DFT results

Q: What does GGA-PBEsol give for ScGe (Cmcm)?
A: The cell volume is 148.7 Å³ and the number of formula units Z is 4.

Task: estimate the GGA-PBEsol result for cubic MoMnAs (F-43m).
Answer: cell volume 173.8 Å³ and number of formula units Z 4

Q: What does GGA-PBEsol give for rhombohedral GST124 (R-3m)?
A: The cell volume (hexagonal axes) is 604.5 Å³ and the number of atoms in the cell is 21.

Q: What does r2SCAN+D4 give for cubic germanium monotelluride (P2$_{1}$3)?
A: The cell volume is 226.2 Å³ and the number of formula units Z is 4.

Task: estimate the r2SCAN+rVV10 result for RbSeH·H2O (Cmc21).
Answer: cell volume (Z = 4) 414.2 Å³

Q: What does PET-OMAD-S (machine-learned potential) give for CaCdV2O7 (C2)?
A: The cell volume is 313.6 Å³ and the number of atoms in the cell is 22.

Task: estimate the rVV10 result for orthorhombic PbHg$_{2}$ZnS$_{4}$ (Pmm2).
Answer: cell volume 214.6 Å³ and number of atoms in the cell 8

Task: estimate the HSE result for monoclinic ordered Hf$_{0.5}$Zr$_{1.5}$Ni$_{2}$GaSb (C2).
Answer: cell volume (24 atoms) 426.1 Å³

Q: What does MACE-MPA-0 (machine-learned potential) give for Ti2NbVO8 (Cmm2)?
A: The cell volume is 269.8 Å³, the number of formula units Z is 2 and the volume per atom is 11.24 Å³.

Task: estimate the DFT-LDA result for orthorhombic lithium superoxide (Pnnm).
Answer: cell volume (Z = 2) 47.31 Å³ and volume per atom 7.885 Å³

Q: What does r2SCAN+rVV10 give for RbLiSnO2 (C2/m)?
A: The cell volume is 385.6 Å³ and the number of formula units Z is 4.

Task: estimate the r²SCAN result for rhombohedral Mg$_{6}$Cu$_{7}$ (R-3m).
Answer: cell volume (hexagonal axes) 589.3 Å³ and number of formula units Z 3

Task: estimate the r²SCAN result for GaSnO3 (P-31m).
Answer: cell volume (Z = 2) 147.7 Å³

Task: estimate the r²SCAN result for YPt7Sb2 (I4/mmm).
Answer: cell volume 370.6 Å³, number of atoms in the cell 20 and volume per atom 18.53 Å³

Task: estimate the MS-B86bl result for Pd5Ag2Se (I4mm).
Answer: cell volume (16 atoms) 256.4 Å³

Task: estimate the r²SCAN result for rhombohedral yttrium monoselenide (R3m).
Answer: cell volume (hexagonal axes, Z = 6) 290.6 Å³

Q: What does GGA-PBEsol give for monoclinic KIn$_{3}$F$_{4}$ (Pm)?
A: The cell volume (Z = 1) is 155.4 Å³ and the volume per atom is 19.42 Å³.

Task: estimate the PET-MAD-S 1.6 (machine-learned potential) result for tetragonal ordered Hf$_{0.5}$Zr$_{0.5}$B (P4/mmm).
Answer: cell volume 57.71 Å³ and number of atoms in the cell 4

Q: What does GGA-PBE give for Ta2NbN3 (P-62m)?
A: The cell volume (12 atoms) is 131.0 Å³.

Q: What does r²SCAN give for orthorhombic Gd$_{3}$SbO$_{7}$ (Cmcm)?
A: The cell volume is 603.2 Å³ and the number of formula units Z is 4.

Task: estimate the r2SCAN+D4 result for BiZnO2Cl (P4/nmm).
Answer: cell volume (Z = 2) 205.1 Å³ and volume per atom 20.51 Å³

Q: What does r²SCAN give for Li2AcBSe4 (I-42m)?
A: The cell volume (Z = 2) is 350.3 Å³ and the volume per atom is 21.89 Å³.

Q: What does DFT-LDA give for tetragonal La$_{2}$Y$_{2}$Pt$_{2}$O (I4/mmm)?
A: The cell volume is 307.3 Å³ and the number of atoms in the cell is 14.

Task: estimate the GGA-PBEsol result for Ru3VO6 (R3) (remark: doubtful).
Answer: cell volume (hexagonal axes) 298.3 Å³ and number of formula units Z 3

Task: estimate the GGA-PBEsol result for tetragonal LaScPt$_{2}$ (P4/mmm).
Answer: cell volume (4 atoms) 80.19 Å³

Q: What does PET-OMAD-S (machine-learned potential) give for rhombohedral ZnGeSb$_{2}$ (R3m)?
A: The cell volume (hexagonal axes) is 338.7 Å³ and the number of formula units Z is 3.

Q: What does GGA-PBEsol give for monoclinic Cd$_{2}$Mg$_{4}$S$_{2}$Te$_{3}$Se (Cm)?
A: The cell volume (24 atoms) is 688.9 Å³ and the volume per atom is 28.70 Å³.

Task: estimate the GGA-PBEsol result for orthorhombic calcium iodide (Pnma) (remark: doubtful).
Answer: cell volume (12 atoms) 482.2 Å³

Task: estimate the r²SCAN result for hexagonal SrAlGe (P-6m2).
Answer: cell volume (3 atoms) 76.44 Å³

Task: estimate the GGA-PBEsol result for trigonal Co$_{3}$Pt$_{4}$Cu$_{5}$ (P3m1).
Answer: cell volume (Z = 1) 152.2 Å³ and volume per atom 12.68 Å³

Task: estimate the r²SCAN result for orthorhombic Ca$_{6}$Ir$_{6}$AlGa$_{2}$ (Immm).
Answer: cell volume (30 atoms) 614.1 Å³

Q: What does GGA-PBE give for cristobalite-like boron arsenate?
A: The cell volume is 143.8 Å³ and the number of atoms in the cell is 12.